Computed values

MACE-MPA-0 (machine-learned potential) run on tetragonal ScZrP (#129) finished: formation energy from the elements = -0.99 eV/atom
DFT (r2SCAN) run on monoclinic Zn3GeO5 (#4), no spin finished: formation energy from the elements = -1.68 eV/atom